{"compound": "copper silicide (Cu5Si3)", "space_group": "Pbam, #55", "method": "a learned potential", "MLIP-relaxed energy of the most stable alternative polymorph from a structure search relative to the MLIP-relaxed crystal [meV atom⁻¹]": -14}